Computed values

formula & symmetry & functional & result \\
\hline
FrGdZnTe$_{3}$ & No. 63 & r2SCAN+rVV10 & conventional cell volume 883.2 Å³; number of formula units Z 4 \\
Ti$_{2}$NbS$_{6}$ & No. 164 & r2SCAN & conventional cell volume (9 atoms) 181.9 Å³; volume per atom 20.21 Å³ \\